Computed values

LaAlO [P4/nmm]; r²SCAN; unit-cell volume (6 atoms): 135.4 Å³